Computed values

[DFT-r2SCAN] AlBi3O6 (space group Cmc2_1, orthorhombic): CBM effective mass = 0.81 mₑ
[DFT-r2SCAN] ordered Cd0.2Zn0.8S0.4Se0.6 (space group Imm2, orthorhombic), -1% biaxial strain parallel to (100): CBM effective mass = 0.15 mₑ
[r²SCAN+rVV10] LiCl2 (space group P-1): CBM effective mass = 1.90 mₑ
[DFT-r2SCAN] ordered Hf0.75Zr0.25O2 (space group R-3m, rhombohedral), at 15 GPa (remark: doubtful: two programs disagree under PBEsol): CBM effective mass = 1.10 mₑ
[DFT-PBEsol] ordered AlSiAs0.75P0.25 (space group Cm, monoclinic) (remark: doubtful): CBM effective mass = 0.33 mₑ
[r²SCAN+rVV10] AgPH2Se2 (space group C2/m, monoclinic): CBM effective mass = 0.52 mₑ
[DFT-r2SCAN] Na3La2(BO3)3 (space group Amm2): CBM effective mass = 0.61 mₑ
[r²SCAN+D4] MgZn3O4 (space group Pmc21), +1.5% shear strain between [010] and [001]: CBM effective mass = 0.25 mₑ
[r²SCAN+rVV10] ordered AgSn0.5Ge0.5Se2 (space group Pmn2_1, orthorhombic): CBM effective mass = 0.35 mₑ
[DFT-HSE06] TlY2CsTe4 (space group P-6m2, hexagonal), +2.4% biaxial strain parallel to (0001): CBM effective mass = 0.54 mₑ
[DFT-r2SCAN] Rb2NaAlH6 (space group Fm-3m): CBM effective mass = 0.40 mₑ
[DFT-PBEsol] InHgNaBr6 (space group P312, trigonal): CBM effective mass = 0.28 mₑ
[optB88-vdW] MgInAlSeS3 (space group P1): CBM effective mass = 0.27 mₑ
[DFT-r2SCAN] Rb2PO3 (space group C2/m, monoclinic): CBM effective mass = 0.87 mₑ
[DFT-r2SCAN] SmZn3P3 (space group P63/mmc): CBM effective mass = 0.47 mₑ
[r²SCAN+rVV10] Ga2Sr3P4 (space group Pnnm, orthorhombic): CBM effective mass = 0.35 mₑ